Formula, Theory, Remark, Result
Al (111) deposited on Ta3N5 (110) (pseudobrookite structure), r2SCAN+rVV10, this method failed its lab check, interface separation energy 1.41 J m⁻²; W_adh (upper limit 2 × metal surface energy) 1.41 J m⁻²; equilibrium wetting angle θeq 68 deg
Pm-3m ThTe(100) on Fd-3m LaNi2(100), r2SCAN+rVV10, -, work of separation per unit area 3.08 J m⁻²; shortest distance across the interface 2.47 angstrom; contact potential difference Φ(ThTe) − Φ(LaNi2) 0.512 eV